DFT-r2SCAN run on Ir2Pt in No. 71 finished: cell volume = 87.73 Å³, number of atoms in the cell = 6
DFT-r2SCAN run on Pd6SnB2 in No. 12 finished: cell volume = 260.6 Å³, number of formula units Z = 2